r²SCAN run on CoNiSi4 [No. 123], manganese dissolved at low concentration (remark: it replaces Co; with a chemical potential of -1.49 eV for the replaced atom) finished: solution enthalpy referenced to the pure solute element = -0.11 eV
r²SCAN run on HfVAs [No. 62] finished: Hf 5d contribution to N(EF) in states per eV per Hf atom = 0.38, V 3d contribution to N(EF) in states per eV per V atom = 0.61, As 4s contribution to N(EF) in states per eV per As atom = 0.007, As 4p contribution to N(EF) in states per eV per As atom = 0.057